## Tl3BSe3 (P2_1/m, no. 11)
HSE06+SOC results
electrical conductivity per relaxation time σ/τ of the undoped material at 600 K: 0.00016 ×10¹⁸ per Ω m s
electrical conductivity per relaxation time σ/τ of the undoped material at 900 K: 0.010 ×10¹⁸ per Ω m s